r2SCAN meta-GGA gives Sr$_4$AgSn$_3$ (Pmm2) a mean net atomic charge of Sr from Bader analysis of 1.34 e, a mean net atomic charge of Ag from Bader analysis of -1.26 e and a mean net atomic charge of Sn from Bader analysis of -1.36 e.

r2SCAN meta-GGA gives V$_3$CrFe$_2$ (Cmmm) a mean net atomic charge of V from Bader analysis of 0.68 e, a mean net atomic charge of Cr from Bader analysis of -0.36 e and a mean net atomic charge of Fe from Bader analysis of -0.85 e.

r2SCAN meta-GGA gives SrLaGa$_3$O$_7$ (Cmm2) a mean net atomic charge of Sr from Bader analysis of 1.66 e, a mean net atomic charge of La from Bader analysis of 2.23 e, a mean net atomic charge of Ga from Bader analysis of 1.89 e and a mean net atomic charge of O from Bader analysis of -1.37 e.

r2SCAN meta-GGA gives PrB$_4$ (P4/mbm) a mean net atomic charge of Pr from Bader analysis of 1.64 e and a mean net atomic charge of B from Bader analysis of -0.41 e.